Sr3CaAu6Ag2 intermetallic in F222, No. 22; r²SCAN; unit cell volume 1196 Å³; number of formula units Z 4; volume per atom 24.92 Å³